First-principles data

hexagonal ZrPo (P63/mmc) / rev-vdW-DF2 / unit cell volume (Z = 2): 107.0 Å³
cubic Zr2C (Fd-3m) / DFT (PBE) / unit cell volume: 836.2 Å³ / number of atoms in the cell: 48 / volume per atom: 17.42 Å³
rhombohedral sodium gadolinium sulfide (R-3m) / r2SCAN meta-GGA / unit cell volume (hexagonal axes): 278.2 Å³ / number of atoms in the cell: 12 / volume per atom: 23.18 Å³
chalcopyrite ZnSnAs2 (I-42d) / r²SCAN+D3(BJ)+SOC / unit cell volume: 398.2 Å³ / number of formula units Z: 4
hexagonal Ni2SeS (P-6m2) / DFT (PBE) / unit cell volume: 57.82 Å³ / number of atoms in the cell: 4
trigonal HfTi2Te6 (P-31m) / rVV10 / unit cell volume: 262.4 Å³ / number of atoms in the cell: 9
tetragonal LiFeCl4 (I-4) / HISS (remark: doubtful: it relaxed to a cell whose proportions differ from the given one's by over 8%) / unit cell volume: 360.4 Å³ / number of atoms in the cell: 12 / volume per atom: 30.03 Å³
defect chalcopyrite zinc selenogallate / DFT (PBE) / unit cell volume: 350.8 Å³ / number of atoms in the cell: 14
tetragonal LiTbMgHg4 (I-4m2) / r2SCAN meta-GGA / unit cell volume (Z = 2): 298.1 Å³
BaSrHf2O6 (Cmcm) / MACE-MPA-0+D3(BJ) (machine-learned potential) / unit cell volume: 567.9 Å³ / number of atoms in the cell: 40
orthorhombic diplatinum silicide (Pnnm) / PET-OMat-S (machine-learned potential) / unit cell volume (6 atoms): 93.56 Å³
tetragonal Hf2ZrTiO8 (P-42m) / MACE-MPA-0 (machine-learned potential) / unit cell volume: 132.5 Å³ / number of formula units Z: 1
cubic Si3As4 (P-43m) / r²SCAN+rVV10 / unit cell volume: 149.5 Å³ / number of atoms in the cell: 7 / volume per atom: 21.36 Å³
monoclinic Si3C2 (Cm) / PET-OMAD-S (machine-learned potential) / unit cell volume: 235.6 Å³ / number of formula units Z: 4
trigonal ZnGa2SnO6 (P-3m1) / PET-MAD-S 1.6+D3(BJ) (machine-learned potential) / unit cell volume: 117.0 Å³ / number of atoms in the cell: 10 / volume per atom: 11.70 Å³
rhombohedral PdSnSb2 (R3m) / DFT (PBEsol) / unit cell volume (hexagonal axes): 366.3 Å³ / number of atoms in the cell: 12
cubic Ac3In (Pm-3m) / DFT (PBEsol) / unit cell volume: 144.0 Å³ / number of formula units Z: 1 / volume per atom: 36.01 Å³
AcTaO4 (I41/a) / r2SCAN meta-GGA / unit cell volume: 367.0 Å³ / number of atoms in the cell: 24 / volume per atom: 15.29 Å³
monoclinic ZrPd2CoSi4 (Pm) / r2SCAN meta-GGA / unit cell volume (8 atoms): 119.3 Å³
Pb3SnSeTe3 (P4/mmm) / DFT-LDA / unit cell volume: 243.7 Å³ / number of formula units Z: 1
monoclinic Sr2CdC3N6 (C2/m) / PET-OMAD-S (machine-learned potential) / unit cell volume (Z = 2): 369.4 Å³ / volume per atom: 15.39 Å³
Zr3NiSi3 (C2/m) / DFT (PBE) / unit cell volume: 465.4 Å³ / number of formula units Z: 4
iota-phase Ce7O12 / r2SCAN meta-GGA / unit cell volume (hexagonal axes, 57 atoms): 888.6 Å³
HgGaSbTe (Pmn21) / r2SCAN meta-GGA / unit cell volume (8 atoms): 254.9 Å³
monoclinic Cu2ZnSiSeS3 (Cm) / r2SCAN meta-GGA / unit cell volume: 298.2 Å³ / number of formula units Z: 2
triclinic PdFeCu3Ni2 (P1) / EAM (force field) / unit cell volume: 84.52 Å³ / number of formula units Z: 1 / volume per atom: 12.07 Å³
orthorhombic PbSi2Ge3 (C2221) / DFT (PBEsol) / unit cell volume (Z = 4): 579.3 Å³ / volume per atom: 24.14 Å³
β-AgI (P63mc) / DFT (PBE) / unit cell volume: 146.7 Å³ / number of atoms in the cell: 4
rhombohedral K2LiScF6 (R-3m) / HSE06 hybrid DFT / unit cell volume (hexagonal axes, Z = 6): 867.6 Å³
LiZn2GaO4 (I-4) / HSE06 hybrid DFT / unit cell volume (16 atoms): 181.0 Å³
cubic Sc4Ir7Ge6 (Im-3m) / r2SCAN meta-GGA / unit cell volume: 540.6 Å³ / number of atoms in the cell: 34
Ir2CoCuAl2 (P4mm) / DFT (PBEsol) / unit cell volume: 150.3 Å³ / number of atoms in the cell: 12 / volume per atom: 12.52 Å³